Computed values

crystal	space group	method	result
Co2Ag	P-3m1	MACE-MPA-0 (machine-learned potential)	volume of the conventional unit cell (6 atoms) 80.35 Å³; volume per atom 13.39 Å³
InGa2B2Sb5	R3m	MACE-MPA-0 (machine-learned potential)	unit cell volume (hexagonal axes, 30 atoms) 783.9 Å³
PtOTe	P3m1	DFT-PBEsol	unit cell volume 47.93 Å³; number of formula units Z 1
TiNb6	I4/mmm	DFT-r2SCAN	volume of the conventional unit cell (14 atoms) 249.8 Å³
AgPdZnSi2	C2	DFT-r2SCAN	conventional cell volume 168.4 Å³; number of formula units Z 2
LaGaO3	Pm-3m	DFT-r2SCAN	unit-cell volume (Z = 1) 58.35 Å³
YScMnNiIr	C2	DFT-r2SCAN	unit cell volume (20 atoms) 366.0 Å³
AgZn2AlSO3	Cm	DFT (LDA)	unit-cell volume (16 atoms) 212.9 Å³
C4Nb5Mo3	Cm	PET-MAD-S 1.6 (machine-learned potential)	conventional cell volume (Z = 2) 323.6 Å³
MgGeAs2	P4_12_12	r²SCAN+rVV10	unit-cell volume (Z = 4) 409.0 Å³; volume per atom 25.56 Å³
Ba8ScHf3Ta4O24	Pm-3m	DFT-r2SCAN	conventional cell volume 563.6 Å³; number of atoms in the cell 40
CsIO3	R3m	DFT-PBEsol	volume of the conventional unit cell (hexagonal axes, 15 atoms) 295.1 Å³; volume per atom 19.67 Å³
PbTiO3	I4/mcm	DFT-PBEsol	cell volume V (20 atoms) 241.1 Å³; volume per atom 12.05 Å³
Cu2InAlSe4	I-4	SevenNet-l3i5+D3(BJ) (machine-learned potential)	conventional cell volume (16 atoms) 365.4 Å³
Be5Sc	P6/mmm	MS2	cell volume V (6 atoms) 61.74 Å³; volume per atom 10.29 Å³
Sc4BiTe4	C2/m	DFT-HSE06	cell volume 506.3 Å³; number of formula units Z 2